Calculated properties

Calculations on Sc3Te4 [R3m] with r2SCAN+rVV10 (remark: metallic, and in good metals electrons carry most of the heat) yield a bulk modulus divided by modulus of rigidity of 1.92, a longitudinal speed of sound of 3.31 km s⁻¹, a speed of sound (transverse waves) of 1.84 km s⁻¹, a mean sound velocity vm of 2.04 km s⁻¹, a Debye temperature of 199 K and a minimum phonon thermal conductivity of 0.41 W/m-K.

Calculations on H12MoN4O4Pd [I41/amd] with r2SCAN+rVV10 yield a bulk modulus divided by modulus of rigidity of 4.14, a longitudinal speed of sound of 4.07 km s⁻¹, a speed of sound (transverse waves) of 1.74 km s⁻¹, a mean sound velocity vm of 1.97 km s⁻¹, a Debye temperature of 276 K and a minimum phonon thermal conductivity of 0.93 W/m-K.